## rhombohedral Mg$_3$Au$_4$Ge in R-3m, No. 166
r2SCAN results
mean Mg Bader volume: 5.7 Å³
mean Au Bader volume: 26.7 Å³
mean Ge Bader volume: 17.4 Å³

## monoclinic KFeTiSe$_3$ in P2$_1$/m, No. 11
r2SCAN results
mean K Bader volume: 21.2 Å³
mean Fe Bader volume: 12.9 Å³
mean Ti Bader volume: 10.4 Å³
mean Se Bader volume: 32.6 Å³

## monoclinic RbFeNbTe$_3$ in P2$_1$/m, No. 11
r2SCAN+rVV10 results
mean Rb Bader volume: 28.5 Å³
mean Fe Bader volume: 14.3 Å³
mean Nb Bader volume: 15.6 Å³
mean Te Bader volume: 38.5 Å³

## ScZr5Ga3 in P63/mcm
r2SCAN results
mean Sc Bader volume: 13.5 Å³
mean Zr Bader volume: 18.2 Å³
mean Ga Bader volume: 25.1 Å³

## triclinic SrGa$_2$(SeO$_3$)$_4$ in P-1, No. 2
r2SCAN results
mean Sr Bader volume: 17.7 Å³
mean Ga Bader volume: 7.0 Å³
mean Se Bader volume: 14.8 Å³
mean O Bader volume: 14.3 Å³

## monoclinic Sc$_2$MnFeSi$_2$C in Cm, No. 8
r2SCAN results
mean Sc Bader volume: 10.6 Å³
mean Mn Bader volume: 12.2 Å³
mean Fe Bader volume: 12.8 Å³
mean Si Bader volume: 19.5 Å³
mean C Bader volume: 13.3 Å³

## trigonal FeGeIrO$_6$ in P-31c, No. 163
r2SCAN+U results
mean Fe Bader volume: 7.9 Å³
mean Ge Bader volume: 6.0 Å³
mean Ir Bader volume: 11.2 Å³
mean O Bader volume: 11.1 Å³

## CsRuSe2 in C2/c
r2SCAN+rVV10 results
mean Cs Bader volume: 37.0 Å³
mean Ru Bader volume: 19.0 Å³
mean Se Bader volume: 34.0 Å³